DFT (PBE) run on MgSn2F6 (Fdd2) finished: cell volume V = 1641 Å³, number of atoms in the cell = 72
DFT (PBEsol) run on O₆Rb₂SbTa (No. 12) finished: cell volume V (Z = 4) = 662.4 Å³, volume per atom = 16.56 Å³
DFT (r2SCAN) run on Na2NiH5 (P4/mmm) finished: cell volume V = 82.56 Å³, number of formula units Z = 1, volume per atom = 10.32 Å³
hybrid DFT (HSE06) run on CaO₂Sn₂Sr₅ (No. 139) finished: cell volume V = 529.1 Å³, number of atoms in the cell = 20